First-principles data

Formula  Symmetry  Method  Result
trigonal C$_4$MoSi$_2$Ti$_5$  P3m1  SevenNet-l3i5 (machine-learned potential)  unit cell volume 144.9 Å³; number of atoms in the cell 12
tetragonal Fe$_2$Ge$_2$Y  I4/mmm  HSE06  unit cell volume (Z = 2) 170.4 Å³; volume per atom 17.04 Å³
In2NAs  P-4m2  SevenNet-0 (machine-learned potential)  unit cell volume 89.55 Å³; number of atoms in the cell 4
rhombohedral Al$_3$S$_2$  R-3m  PBEsol  unit cell volume (hexagonal axes, Z = 3) 251.3 Å³
orthorhombic AuITe$_2$  Pmma  optB88-vdW  unit cell volume (8 atoms) 250.7 Å³
orthorhombic CuGeO3  Pmma  r²SCAN  unit cell volume (10 atoms) 121.5 Å³
IrRh2Pt12  I4/m  TPSS  unit cell volume (Z = 2) 452.2 Å³
HfZrO4  Pmmn  MACE-MPA-0 (machine-learned potential)  unit cell volume (12 atoms) 138.3 Å³
NaScN2I2  P4/mbm  PET-OMat-S (machine-learned potential)  unit cell volume (12 atoms) 359.4 Å³
rhombohedral HgSeTeZn  R3m  LDA  unit cell volume (hexagonal axes, 12 atoms) 328.9 Å³
orthorhombic FeMnP$_2$Zr  F222  r²SCAN  unit cell volume 257.4 Å³; number of formula units Z 4
trigonal Cu$_2$O$_4$SnZn  P-3m1  SevenNet-0 (machine-learned potential)  unit cell volume (8 atoms) 109.4 Å³
monoclinic AgHfO$_5$P  C2/c  r²SCAN  unit cell volume 419.5 Å³; number of formula units Z 4; volume per atom 13.11 Å³
cubic FeGeO$_6$PbTa  F-43m  SevenNet-l3i5 (machine-learned potential)  unit cell volume 509.3 Å³; number of atoms in the cell 40
Na3Cr2TiS6  C2/m  r²SCAN  unit cell volume 434.9 Å³; number of atoms in the cell 24
In2GaAlN4  Cm  GFN1-xTB (tight binding)  unit cell volume 237.9 Å³; number of formula units Z 2
monoclinic AsBi$_2$SeSr$_6$  P2$_1$/c  r²SCAN+rVV10  unit cell volume (20 atoms) 751.0 Å³
Cd3BeS4  I-42m  r²SCAN+rVV10  unit cell volume (Z = 2) 348.5 Å³; volume per atom 21.78 Å³
Mo2WO9  P-3m1  PBEsol  unit cell volume 164.1 Å³; number of atoms in the cell 12
monoclinic CaO$_6$  C2/m  r²SCAN  unit cell volume (14 atoms) 186.1 Å³
rhombohedral Al$_4$CdSb$_4$Se  R3m  PET-MAD-S 1.6+D3(BJ) (machine-learned potential)  unit cell volume (hexagonal axes) 866.9 Å³; number of atoms in the cell 30; volume per atom 28.90 Å³
PtRh2Al4  Cmmm  PBEsol  unit cell volume (Z = 2) 207.2 Å³
tetragonal CoCu$_2$Ru  P4/mmm  PBEsol  unit cell volume (4 atoms) 47.22 Å³; volume per atom 11.81 Å³
monoclinic Ca$_5$N$_2$Se$_2$  C2/m  r²SCAN  unit cell volume 392.8 Å³; number of formula units Z 2